compound	symmetry	theory	result
CuP2Si	I-42d, #122	PBE	volume of the conventional unit cell (16 atoms) 292.0 Å³; volume per atom 18.25 Å³
BeN2Zr	P6_3/mmc, #194	r2SCAN	unit cell volume 101.0 Å³; number of formula units Z 2; volume per atom 12.63 Å³
BaFe2O4	Cmc2_1, #36	r2SCAN+U	volume of the unit cell 872.5 Å³; number of atoms in the cell 56; volume per atom 15.58 Å³
W2Mo2CrN5	P3m1	r2SCAN	unit cell volume 98.12 Å³; number of atoms in the cell 10; volume per atom 9.812 Å³
C3Si2Sn	Imm2, #44	PBE	cell volume V (Z = 2) 179.3 Å³; volume per atom 14.95 Å³
Hg2OI	C2/c	r2SCAN	cell volume 835.8 Å³; number of formula units Z 8; volume per atom 26.12 Å³
rock-salt CaTe	Fm-3m	PBEsol	unit cell volume (Z = 4) 254.7 Å³; volume per atom 31.84 Å³
MoPb2Zr6	P-62m, #189	PBE	volume of the unit cell 205.8 Å³; number of formula units Z 1
Zr2TiMo9	Immm	HSEsol	unit-cell volume (Z = 2) 382.8 Å³; volume per atom 15.95 Å³
HfMoO8Ti2	P2, #3	PBE	conventional cell volume (Z = 1) 151.5 Å³
CsRbGa2BrCl5	Imm2	PET-OMat-S+D3(BJ) (machine-learned potential)	unit cell volume 583.7 Å³; number of atoms in the cell 20; volume per atom 29.19 Å³
B6TaW2	P6/mmm, #191	MACE-MPA-0 (machine-learned potential)	volume of the conventional unit cell (9 atoms) 80.55 Å³; volume per atom 8.950 Å³
NaNdOS	P4/nmm, #129	MACE-MPA-0 (machine-learned potential)	volume of the unit cell 152.9 Å³; number of atoms in the cell 8
AlAsO4	I-4, #82	PBEsol	unit cell volume 198.4 Å³; number of formula units Z 2; volume per atom 16.54 Å³
RuS2	P4_2/mnm, #136	MACE-MPA-0 (machine-learned potential)	unit cell volume (Z = 2) 104.9 Å³
Al3PAs2	I-4m2	PBEsol	cell volume (12 atoms) 264.8 Å³; volume per atom 22.07 Å³